Task: estimate the r2SCAN result for SnCdK2S4 [I-42m].
Answer: unit-cell volume (Z = 2) 411.6 Å³

Task: estimate the PBEsol result for HfC (hafnium carbide) [R3m].
Answer: unit-cell volume (hexagonal axes, Z = 33) 1018 Å³